crystal & space group & system & method & result \\
\hline
RuNiCu & Imm2 & +2.4% uniaxial strain along [010], other dimensions held & DFT-PBEsol & density of states within about 0.2 eV of the Fermi level 1.586 states/eV per atom; mean Fermi velocity 2.013 10⁵ m/s; energy relative to the unstrained cell 5.462 meV/atom; uniaxial stress, positive in tension 6.367 GPa \\
Zr4RuAu & P4/mmm, no. 123 & - & DFT (LDA) & density of states within about 0.2 eV of the Fermi level 0.634 states/eV per atom \\